amorphous Zr27.6La6.9O65.5; r2SCAN+rVV10 (remark: a learned potential made the glass); phonon heat capacity Cv(100 K) in the harmonic approximation: 0.175 J/(g K); phonon heat capacity Cv(150 K) in the harmonic approximation: 0.269 J/(g K); phonon heat capacity Cv(200 K) in the harmonic approximation: 0.340 J/(g K); phonon heat capacity Cv(250 K) in the harmonic approximation: 0.391 J/(g K); phonon heat capacity Cv(300 K) in the harmonic approximation: 0.428 J/(g K); phonon heat capacity Cv(400 K) in the harmonic approximation: 0.473 J/(g K)
VTc(100) (Pm-3m) grown on Mo3Si(100) (Pm-3n); r2SCAN+rVV10; work of separation (WoS): 4.98 J m-2; minimum atom–atom distance between film and substrate: 2.36 Å; work function difference (VTc minus Mo3Si): -0.07 eV
AuPrGe [P6_3mc]; hybrid DFT (HSE06); thermoelectric power of the undoped crystal parallel to the a axis at room temperature: -6 μV K⁻¹; thermoelectric power of the undoped crystal parallel to the a axis at 600 K: -5 μV K⁻¹; thermoelectric power of the undoped crystal parallel to the a axis at 900 K: 1 μV K⁻¹; Seebeck coefficient Sc of the undoped material at room temperature: -30 μV K⁻¹; Seebeck coefficient Sc of the undoped material at 600 K: -56 μV K⁻¹; Seebeck coefficient Sc of the undoped material at 900 K: -72 μV K⁻¹
amorphous AgGeSbTe (atomic ratio Ag:Ge:Sb:Te = 13:19:38:30); r2SCAN+rVV10 (remark: a learned potential made the glass; this method failed its lab check; its conductivities tend to be low); κAF(100 K): 0.158 W/m·K; κAF(150 K): 0.164 W/m·K; κAF(200 K): 0.167 W/m·K; κAF(250 K): 0.168 W/m·K; κAF(400 K): 0.169 W/m·K; κAF(500 K): 0.170 W/m·K
Mg3CaSiN4 [I4_1/a], substitutional Li on the Ca site (Li_Ca), defect formation energy minimized over growth conditions; r2SCAN with HSE06 band edges (remark: further charges may be stable); formation energy ΔEf with the Fermi level at the center of the bandgap: 0.83 eV
Cu2SnTe4 [I-42m]; r2SCAN+rVV10; ρλ figure of merit along the worst transport axis: 21.7 ×10⁻¹⁶ Ω m²
jalpaite (CuAg3S2); hybrid DFT (HSE06); calculated band gap Eg: 0.96 eV [lab value: band gap 1.05 eV (tetragonal, 298 K, direct, approximate value)]
FeTa2B2 [P4/mbm], neutral Fe-site vacancy (V_Fe), supercell of 30 atoms; PBEsol+DMFT; largest long-lived d-shell local moment in the paramagnetic state: 1.374 μ_B; largest instantaneous d-shell moment m_inst: 2.066 μ_B
Cd2SnSiAs4 [I-4], (001) surface, ending in half a plane of CdSn over 2 As, from the bulk band edges; hybrid DFT (HSE06); surface electron affinity: 4.01 eV
Cu3Au-type Pt3Sc; revPBE+D3; net spin moment: 0.00 μ_B/atom
Ag(111) (Fm-3m) grown on CaCd2P2(0001) (P-3m1); r2SCAN+rVV10; minimum atom–atom distance between film and substrate: 2.72 Å; interface dipole: 0.678 eV
Mg2SeS [P3m1], substitutional F on the Se site (F_Se), defect formation energy minimized over growth conditions; r2SCAN with HSE06 band edges (remark: further charges may be stable); charge-state +1 formation energy (EF at the VB maximum): -1.56 eV; charge-state -1 formation energy (EF at the VB maximum): 5.30 eV
Tl3U3NpS8 [R-3m]; r2SCAN+rVV10; transport spin polarization: 100 %
Mo2VB2 [P4/mbm]; DFT (r2SCAN); ρλ figure of merit along the worst transport axis: 16.5 ×10⁻¹⁶ Ω m²
β-copper(I) tetraiodomercurate(II); r2SCAN+rVV10; Cu root mean square displacement (1D RMSD) at 0 K: 0.059 Å; Hg root mean square displacement (1D RMSD) at 0 K: 0.047 Å; I root mean square displacement (1D RMSD) at 0 K: 0.045 Å
Sn3Pt2PdYLa2 [Amm2]; DFT (r2SCAN); unscreened Drude ħω_p: 2.63 eV; lowest unscreened intraband plasma energy over electric-field directions: 2.09 eV; lowest-energy plasmon: 13.48 eV; plasmonic figure of merit −ε′/ε″ at 633 nm: 0.09; solar-weighted absorptance of an optically thick sample: 46 %; visible light transmission (VLT) through a 10 nm film: 26 %
CoMn4Nb [F-43m]; PBEsol+DMFT; largest long-lived d-shell local moment in the paramagnetic state: 0.452 μ_B; largest instantaneous d-shell moment m_inst: 2.037 μ_B; effective mass enhancement: 1.641
CuIr2Y2 [Immm]; PET-OMat-S (machine-learned potential); heat of formation: -0.69 eV per atom
Ag2PdSn [F-43m]; DFT (r2SCAN) (remark: metallic, and in good metals electrons carry most of the heat); B/G ratio: 6.25; longitudinal sound velocity: 3.66 km s⁻¹; transverse elastic wave velocity vt: 1.33 km s⁻¹; Debye velocity: 1.51 km s⁻¹; characteristic Debye temperature Θ: 172 K; theoretical minimum κL: 0.52 W/m·K
4H-SiC [P63mc], Si vacancy, site 2a at 0 0 0; hybrid DFT (HSE06); ε(4-/3-) − Ev: 3.12 eV; Ec − ε(4-/3-): 0.02 eV
Al2In3As3Sb2 [Imm2]; PET-MAD-S 1.6+D3(BJ) (machine-learned potential); lowest Γ-point phonon frequency excluding acoustic modes (imaginary reported as negative): 40.50 cm-1
RaGd2CoO5 [Immm]; r2SCAN+U shifted to the HSE06 gap; zero-frequency electronic refractive index: 2.08; optical permittivity ε_opt: 4.33; real refractive index (589 nm): 2.13; long-wavelength birefringence: 0.023; double refraction for 589 nm light: 0.027; Abbe value: 33
chalcopyrite-ordered Ga2SbAs; r2SCAN+SOC (remark: The undoped crystal's own electrons and holes change the coefficient by 10 μV/K or more up to 10¹⁸ per cm³ at 900 K, and the second set's often at heavier doping and lower temperature too. Those values hang on the gap, and on giving electrons and holes the same relaxation time. r2SCAN usually makes a gap too narrow. HSE06 gives these bands a gap of 0.97 eV); a-axis electrical conductivity per relaxation time σ/τ of the undoped material at room temperature: 1.6e-05 ×10¹⁸ per Ω m s; a-axis electrical conductivity per relaxation time σ/τ of the undoped material at 600 K: 0.011 ×10¹⁸ per Ω m s; a-axis electrical conductivity per relaxation time σ/τ of the undoped material at 900 K: 0.13 ×10¹⁸ per Ω m s; σc/τ (undoped, 300 K): 1.7e-05 ×10¹⁸ per Ω m s; σc/τ (undoped, 600 K): 0.011 ×10¹⁸ per Ω m s; σc/τ (undoped, 900 K): 0.13 ×10¹⁸ per Ω m s
Sn2ZnSr2 [C2/m]; DFT (r2SCAN); small-sphere absorption in water over the 400–700 nm range: 11 μm²/μm³; small-sphere absorption in water over the 700–1350 nm range: 3.4 μm²/μm³